First-principles data

[r2SCAN+rVV10] Ba₂AlGeP (P2₁/m): mean Bader charge (Ba) = 1.30 e, mean Bader charge (Al) = 1.45 e, mean Bader charge (Ge) = -2.07 e, mean Bader charge (P) = -1.98 e
[DFT-PBEsol] intermetallic CaMgZn₂Al₂ (P3̄m1): lowest optical phonon at the zone centre (negative if imaginary) = 74.28 cm⁻¹, resistivity from phonons at 300 K (in the basal plane) = 15.79 μΩ cm, resistivity from phonons at 300 K (along c) = 23.20 μΩ cm, electron-phonon coupling constant λ = 0.472, electrons' mean free path at 300 K = 8.602 nm
[DFT (r2SCAN)] intermetallic FrCs₈ (I4/mmm): electrons per atom (filled shells, Cs 5p) = 6.0, band centre from the Fermi level (filled shells, Cs 5p) = -11.28 eV
[DFT (r2SCAN)] KCaHF2 (P4/mmm): energy of formation = -2.62 eV/atom